Calculated properties

We ran r²SCAN on LaCo2As2 (space group P4/nmm) and found that its Re(ε) at 633 nm is 4.1 and its ε″(633 nm) is 14.
We ran HSE06 with spin–orbit coupling on conduction electrons in Sr2MgSb2 (space group Cmc2_1) and found that its peak relaxation-time-normalized power factor at 300 K is 3.5 ×10¹⁰ W/(m K² s), its peak relaxation-time-normalized power factor at 600 K is 12 ×10¹⁰ W/(m K² s) and its peak relaxation-time-normalized power factor at 900 K is 22 ×10¹⁰ W/(m K² s).
When Cu2ZrTe2S (space group C2/m) is calculated with r²SCAN, the shortest Cu–S distance is 2.31 Å, the shortest Zr–S distance is 2.53 Å and the shortest Cu–Te distance is 2.57 Å.
When ZnNi2SbO6 (space group R3) is calculated with HSE06, the maximum magnitude of the atomic-sphere moment μ(Ni) is 1.68 μ_B and the maximum magnitude of the atomic-sphere moment μ(O) is 0.11 μ_B.
When CaBiVO5(011) surface (space group Pbca) (O-terminated, with CaV beneath, from the bulk band edges) is calculated with HSE06, the VBM depth below vacuum is 6.89 eV.
We ran r²SCAN on MgCdZn2S4(001) surface (space group I-42m) (terminated by a half-occupied layer of Zn, with 2 S beneath) and found that its outward relaxation of surface Zn atoms relative to the slab center is -1.06 Å.
When Y2Ni3IrGe4 (space group P-4m2) is calculated with r²SCAN, the incompressibility is 139 GPa.
We ran r²SCAN on the (0001) surface of Ba3Sc2HfO9 (space group P-3m1) (ending in Sc over BaO3) and found that its work function φ is 2.56 eV.
We ran HSE06 with spin–orbit coupling on the GaAsSb (6.25% Sb)–CdMgS (31.25% Cd) heterointerface, strained to Ge (110) and found that its valence band lineup (GaAs0.9375Sb0.0625 measured from Cd0.3125Mg0.6875S) is 2.233 eV, its calculated band gap of GaAs0.9375Sb0.0625 is 1.147 eV and its calculated band gap of Cd0.3125Mg0.6875S is 3.523 eV.
We ran r²SCAN on D019 CrCo3 and found that its net magnetization is 0.32 Bohr magnetons per atom.
We ran r²SCAN on CsAc(SeO4)2 (space group P-3) and found that its mean Bader atomic volume of cesium is 38.3 Å^3, its mean Bader atomic volume of actinium is 23.5 Å^3, its mean Bader atomic volume of selenium is 8.6 Å^3 and its mean Bader atomic volume of oxygen is 19.7 Å^3.
We ran r²SCAN on V13Mn2 (space group P-1) and found that its ρ is 6.65 g/cm^3.
When Mn2CoGe (space group Imm2) is calculated with r²SCAN, the mean force-constant self-term for Mn is 129 N/m, the mean force-constant self-term for Co is 109 N/m and the mean force-constant self-term for Ge is 125 N/m.
When Y6O5F8 (space group C222) is calculated with r2SCAN shifted to the HSE06 gap, the refractive index along the a axis at 589 nm is 1.74, the refractive index along the b axis at 589 nm is 1.72 and the RI at 589 nm (along c) is 1.70.
When Mg5NiAu6 (space group Immm) is calculated with r²SCAN, the mean Bader charge on magnesium atoms is 1.62 e, the mean Bader charge on nickel atoms is 0.23 e and the mean Bader charge on gold atoms is -1.39 e.
We ran r2SCAN+rVV10 on CaMnC (space group P4/nmm) and found that its ρ is 3.66 g/cm^3, its signed distance to the hull of all other phases (positive above) is 47 meV/atom, its cohesive energy is 4.58 eV per atom and its N(E_F) is 0.25 per eV per atom.